Al0.9375Ga0.0625As0.5625P0.4375–AlGaAs (Al content 18.75%) heterointerface, (001) orientation, at the in-plane lattice constant of GaAs / HSE06 + spin-orbit coupling / conduction band discontinuity ΔEc (positive if higher in Al0.1875Ga0.8125As): 0.209 eV / valence band discontinuity ΔEv (positive if higher in Al0.9375Ga0.0625As0.5625P0.4375): -0.589 eV / calculated Eg(Al0.9375Ga0.0625As0.5625P0.4375): 1.91 eV / calculated Eg(Al0.1875Ga0.8125As): 1.53 eV